Computed values

When orthorhombic Pt5RhSn2 in Pbam is calculated with r2SCAN meta-GGA, the ΔHf is -0.39 eV/atom.
When trigonal lithium aluminum disulfide in P-3m1 is calculated with r2SCAN+D3(BJ), the ΔHf is -1.50 eV/atom.
We ran optB88-vdW on hexagonal InPdTi in P63/mmc and found that its ΔHf is -0.43 eV/atom.
We ran r2SCAN meta-GGA on monoclinic Cr2PuS6Tl3 in C2/m and found that its ΔHf is -1.03 eV/atom.
We ran r2SCAN meta-GGA on tetragonal MoNb3W4 in P4/mmm and found that its ΔHf is -0.04 eV/atom.
When Na2Pt3In in R-3m is calculated with r2SCAN meta-GGA, the ΔHf is -0.49 eV/atom.
We ran r2SCAN meta-GGA on YCu2Zn5 in Immm and found that its ΔHf is -0.23 eV/atom.
When orthorhombic CoTe2V in Cmce is calculated with r2SCAN+rVV10, the ΔHf is -0.29 eV/atom.
When tetragonal CaLaMg2 in P4/mmm is calculated with r2SCAN meta-GGA, the ΔHf is -0.10 eV/atom.
When trigonal AsB6N5 in P31m is calculated with r2SCAN meta-GGA, the ΔHf is -0.68 eV/atom.
We ran GGA-PBEsol on tetragonal BaI2MgS2Sr in I4mm and found that its ΔHf is -1.87 eV/atom.
When tetragonal Cl5Rb2Sc in P4/mmm is calculated with r2SCAN meta-GGA, the ΔHf is -2.39 eV/atom.
When cubic AmBa2NpO6 in Fm-3m is calculated with r2SCAN meta-GGA, the ΔHf is -3.22 eV/atom.
We ran r2SCAN meta-GGA on Heusler Cu2InLu and found that its ΔHf is -0.35 eV/atom.
When cubic AgAl2Ti in Fm-3m is calculated with RPA@PBEsol (remark: doubtful: it includes the strain energy of another functional's geometry), the ΔHf is -0.06 eV/atom.
We ran SevenNet-0 (machine-learned potential) on tetragonal Co2FeNi9 in P4/mmm and found that its ΔHf is 0.01 eV/atom.
When monoclinic mercury(II) molybdate in C2/c is calculated with HSE06 hybrid DFT, the ΔHf is -1.41 eV/atom.
We ran GGA-PBEsol on monoclinic ordered Na0.5Li0.5RuO3 in C2 and found that its ΔHf is -1.29 eV/atom.
When tetragonal AgCsPo in P4/nmm is calculated with PBEsol+D3(BJ)-ATM+SOC, the ΔHf is -0.41 eV/atom.
When tetragonal HgNa2S4Sn in I-4 is calculated with r2SCAN meta-GGA, the ΔHf is -0.80 eV/atom.
We ran r2SCAN+rVV10 on monoclinic CrMo2Te6 in C2/m and found that its ΔHf is -0.29 eV/atom.
When tetragonal BiNTe2U2 in P-4m2 is calculated with r2SCAN meta-GGA, the ΔHf is -0.34 eV/atom.
We ran r2SCAN meta-GGA on CuSb2S4 in Fd-3m and found that its ΔHf is -0.23 eV/atom.
We ran r2SCAN+rVV10 on KPaPuS4 in Imma and found that its ΔHf is -1.87 eV/atom.